DFT results

LaAuZnP2 (space group P3m1), on the lattice of LaAuZnAs2; PET-OMat-S (machine-learned potential); lowest q = 0 optical phonon frequency ν_opt (minus sign if imaginary): 54.27 cm⁻¹
SnZr₂Se₆ (space group #162); optB88-vdW; lowest q = 0 optical phonon frequency ν_opt (minus sign if imaginary): 28.02 cm⁻¹
PbY₂Si (space group #38); MACE-MPA-0 (machine-learned potential); lowest q = 0 optical phonon frequency ν_opt (minus sign if imaginary): 72.84 cm⁻¹
Ruddlesden-Popper Fe₂Sr₃O₆, shear strain of +1.5% between the [001] and [110] directions; PET-OMat-S (machine-learned potential) (remark: not the ground state); lowest q = 0 optical phonon frequency ν_opt (minus sign if imaginary): 78.84 cm⁻¹
Pd₂La (space group #227); PBEsol; lowest q = 0 optical phonon frequency ν_opt (minus sign if imaginary): 45.83 cm⁻¹
weberite-type TaLa₃O₇, -2% [010] uniaxial strain; PBEsol; lowest q = 0 optical phonon frequency ν_opt (minus sign if imaginary): 43.71 cm⁻¹; ε∞ (isotropic average): 4.949; n_avg (long-wavelength limit, mean over directions): 2.225
In₃GaN₄ (space group #31); PBEsol; lowest q = 0 optical phonon frequency ν_opt (minus sign if imaginary): 84.41 cm⁻¹
Sn₂Sc (space group #63); r2SCAN; lowest q = 0 optical phonon frequency ν_opt (minus sign if imaginary): 58.27 cm⁻¹
antiperovskite InSc₃N (space group #221), -1.2% [110] uniaxial strain; r2SCAN; lowest q = 0 optical phonon frequency ν_opt (minus sign if imaginary): 152.7 cm⁻¹
LaIrRh (space group Imma); r2SCAN; lowest q = 0 optical phonon frequency ν_opt (minus sign if imaginary): 50.30 cm⁻¹
Mo₂Ti₂Se₅Te₃ (space group #156), ε_biax = +1% in the (0001) plane; rVV10; lowest q = 0 optical phonon frequency ν_opt (minus sign if imaginary): 12.07 cm⁻¹
Sn₄CuAu₂ (space group #166); PBEsol; lowest q = 0 optical phonon frequency ν_opt (minus sign if imaginary): 37.77 cm⁻¹
titanium monoselenide (space group #194); HSE06; lowest q = 0 optical phonon frequency ν_opt (minus sign if imaginary): 177.4 cm⁻¹
InAl₂As₂Bi (space group #6); r2SCAN; lowest q = 0 optical phonon frequency ν_opt (minus sign if imaginary): 17.43 cm⁻¹
AlAu₄Ti₃ (space group #139); PBEsol; lowest q = 0 optical phonon frequency ν_opt (minus sign if imaginary): 46.87 cm⁻¹
gray antimony (Sb), ε_biax = -1.5% in the (101̄0) plane; PBEsol; lowest q = 0 optical phonon frequency ν_opt (minus sign if imaginary): 75.82 cm⁻¹
AlTlZnSe₃Te (space group #1); PET-MAD-S 1.6 (machine-learned potential); lowest q = 0 optical phonon frequency ν_opt (minus sign if imaginary): 58.06 cm⁻¹
NaTlCdSe2 (space group C2/m); r2SCAN; lowest q = 0 optical phonon frequency ν_opt (minus sign if imaginary): 29.25 cm⁻¹
GaV₂C (space group #160); PET-OMat-S (machine-learned potential); lowest q = 0 optical phonon frequency ν_opt (minus sign if imaginary): 128.2 cm⁻¹
Co2NiZnN (space group P4/mmm); PBEsol; lowest q = 0 optical phonon frequency ν_opt (minus sign if imaginary): 153.1 cm⁻¹
In4Sb3P (space group Cm), +1% uniaxial strain along [001]; r2SCAN; lowest q = 0 optical phonon frequency ν_opt (minus sign if imaginary): 30.87 cm⁻¹
NiHf (space group #129); r2SCAN; lowest q = 0 optical phonon frequency ν_opt (minus sign if imaginary): 92.86 cm⁻¹
MnFe5Ni6 (space group Cmmm); PBEsol; lowest q = 0 optical phonon frequency ν_opt (minus sign if imaginary): 151.4 cm⁻¹
B₂NP (space group #160); PET-OMat-S (machine-learned potential); lowest q = 0 optical phonon frequency ν_opt (minus sign if imaginary): 190.7 cm⁻¹